DFT results

Compound  Symmetry  Theory  Remark  B/G ratio  Compressional wave velocity [km s⁻¹]  Transverse elastic wave velocity vt [km s⁻¹]  Average speed of sound [km s⁻¹]  ΘD [K]  Minimal lattice thermal conductivity (k_min) [W/m·K]
Mg4MoRh5  No. 123  r2SCAN meta-GGA  metallic, and in good metals electrons carry most of the heat  2.17  5.43  2.90  3.24  394  1.0
Ca4ZrNb3N8  No. 166  r2SCAN meta-GGA  metallic, and in good metals electrons carry most of the heat  1.35  8.53  5.21  5.75  740  2.0
Mg6NiAg2  No. 189  r2SCAN meta-GGA  metallic, and in good metals electrons carry most of the heat  2.36  4.69  2.44  2.73  307  0.76
gadolinium oxybromide (GdOBr)  No. 129  r2SCAN+rVV10  -  1.35  3.40  2.08  2.30  250  0.56
FeCr2TiO6  No. 1  r2SCAN+U  -  2.47  8.11  4.16  4.66  641  2.0